Compound  Symmetry  System  Functional  Shear sound speed (polycrystalline) [km s⁻¹]  θ_D from the mean sound velocity [K]
Cd2Hg2Zn4SeS7  Pm  -  Stillinger-Weber (force field)  2.429  286.1
AuSnSb  F-43m  -  GGA-PBEsol  1.252  143.8
CaYCuS3  C2/m  -  GGA-PBEsol  3.027  368.0
SrCaSb2O4Cl2  Amm2  -  HISS+SOC  2.052  262.6
InAl5PAs5  Pmm2  -  r²SCAN  3.325  385.2
CaZn2O3  Immm  -  GGA-PBEsol  3.146  466.5
La3Y2Ta2O12  Cm  -  GGA-PBEsol  2.970  407.1
Rb2AgInBr4  P2/m  -  GGA-PBEsol  1.196  123.7
BeSiAs2  Pna2_1  -  HISS  4.054  502.0
BaMg2Hg3O6  C2/m  -  r²SCAN  1.853  246.1
NaAgLiRhH6  F-43m  -  vdW-DF3-opt1  2.638  424.1
CaMgO4  R-3  P-1 atomic arrangement with 50% mixed pairs  MACE-MPA-0 (machine-learned potential)  3.808  560.0
La8Ag6CuAu  I4/mmm  -  PET-OMat-S (machine-learned potential)  1.574  174.0
RuWO4  Cmmm  1 + 1 superlattice  WC  3.482  525.7
MnNbGaC  P-6m2  -  r²SCAN  3.789  526.9
Cd3PbSe4  Pm-3m  -  HSEsol  2.027  234.7
LaYLuAlO6  R3  -  SevenNet-l3i5 (machine-learned potential)  3.187  454.6
Cu2ScInW4O16  C2  -  SevenNet-0+D3(BJ) (machine-learned potential)  2.286  336.5
W3Mo6Mn2Cr  Imm2  -  MACE-MPA-0 (machine-learned potential)  3.046  413.2
InGa2AlSbP3  Pm  -  GFN1-xTB (tight binding)  2.623  303.6
GaScAl3N5  P1  -  GGA-PBEsol  4.674  691.7
Y2VPO8  I-4m2  -  PET-OMAD-S (machine-learned potential)  3.580  513.8
Zn4Pb2Se4TeS  Cm  -  GGA-PBEsol  1.319  147.0
RbK3In4Pb2Sn2  I4mm  -  MACE-MPA-0 (machine-learned potential)  1.271  127.1